First-principles data

HSE06+SOC run on GaAlP2 (I-42d), electrons finished: Seebeck coefficient α for a doping density of 1e+18/cm³ at 600 K = -576 uV/K, Seebeck coefficient α for a doping density of 1e+19/cm³ at 600 K = -379 uV/K, Seebeck coefficient α for a doping density of 1e+20/cm³ at 600 K = -192 uV/K, Seebeck coefficient α for a doping density of 1e+21/cm³ at 600 K = -67 uV/K
r2SCAN run on Nb4Ir5Al (P4/mmm) finished: avg. Bader charge (Nb) = 1.25 e, avg. Bader charge (Ir) = -1.45 e, avg. Bader charge (Al) = 2.26 e
r2SCAN run on In2AlN3 (indium aluminum nitride) (Cmc21), neutral vacant In site, indium-rich environment finished: formation energy without structural relaxation = 6.85 eV, change in net magnetic moment = 3 μB
r2SCAN+U run on Cs2KNpCl6 (R-3m) finished: V_zz(Cs) = -0.38 ×10²¹ V/m², Cs quadrupolar asymmetry parameter η_Q = 0.00, Cs quadrupolar coupling constant C_Q (absolute value) = 0.031 MHz, frequency of the uppermost Cs NQR line = 0.007 MHz, V_zz(K) = 0.25 ×10²¹ V/m², K quadrupolar asymmetry parameter η_Q = 0.00